CuScAs2O7 [C2, no. 5]
functional: r2SCAN
remark: signs depend on the cell's orientation
Pockels coefficient (r41): -8.67 pm/V
Pockels coefficient (r43): -7.38 pm/V
Pockels coefficient (r22): 3.29 pm/V
Pockels coefficient (r52): 3.28 pm/V
Pockels coefficient (r61): -2.19 pm/V
Pockels coefficient (r63): -0.87 pm/V